{"compound": "In2GaAlO6", "space_group": "P-6m2", "method": "r2SCAN meta-GGA", "unit-cell volume [Å³]": 111.9, "number of formula units Z": 1}
{"compound": "Li2Ba4ScOsO6F6", "space_group": "I4/mmm", "method": "r2SCAN+rVV10", "unit cell volume [Å³]": 526.4, "number of atoms in the cell": 40, "volume per atom [Å³]": 13.16}
{"compound": "Na5V3F14", "space_group": "P4/mnc", "method": "r2SCAN+U", "volume of the conventional unit cell [Å³]": 549.6, "number of atoms in the cell": 44, "volume per atom [Å³]": 12.49}
{"compound": "SnO2", "space_group": "P6_222", "method": "MACE-MPA-0 (machine-learned potential)", "unit cell volume (9 atoms) [Å³]": 206.6}
{"compound": "MgLa2SnO6", "space_group": "R-3", "method": "PET-OMat-S (machine-learned potential)", "volume of the unit cell (hexagonal axes) [Å³]": 398.3, "number of formula units Z": 3}
{"compound": "TaNbW2S8", "space_group": "P-6m2", "method": "DFT-LDA", "volume of the unit cell [Å³]": 213.1, "number of formula units Z": 1}
{"compound": "La3InGe", "space_group": "Fmmm", "method": "PET-MAD-S 1.6 (machine-learned potential)", "conventional cell volume (40 atoms) [Å³]": 1185, "volume per atom [Å³]": 29.62}
{"compound": "zinc-blende ZnS", "space_group": "F-43m", "method": "r2SCAN meta-GGA", "conventional cell volume [Å³]": 156.6, "number of formula units Z": 4}
{"compound": "CaCu2Sn2", "space_group": "C2/m", "method": "OFR2", "volume of the conventional unit cell [Å³]": 207.2, "number of formula units Z": 2}
{"compound": "SnGeSe2", "space_group": "Pm", "method": "r2SCAN+rVV10", "unit-cell volume [Å³]": 102.5, "number of formula units Z": 1, "volume per atom [Å³]": 25.62}
{"compound": "L12 NbRh3", "method": "GGA-PBE", "unit cell volume [Å³]": 58.93, "number of atoms in the cell": 4, "volume per atom [Å³]": 14.73}
{"compound": "Ca4Mg3Hg", "space_group": "Im-3m", "method": "r2SCAN meta-GGA", "volume of the conventional unit cell [Å³]": 475.7, "number of atoms in the cell": 16}
{"compound": "MoO3", "space_group": "P-62m", "method": "r2SCAN+U", "cell volume (Z = 3) [Å³]": 538.9}
{"compound": "Na2O2", "space_group": "P-62m", "method": "r2SCAN meta-GGA", "unit cell volume (12 atoms) [Å³]": 145.6}
{"compound": "MgCdZnO3", "space_group": "Cmc2_1", "method": "PET-OMat-S (machine-learned potential)", "conventional cell volume (24 atoms) [Å³]": 327.6, "volume per atom [Å³]": 13.65}
{"compound": "Sc4BSe3", "space_group": "Cmmm", "method": "r2SCAN meta-GGA", "conventional cell volume (Z = 2) [Å³]": 306.4}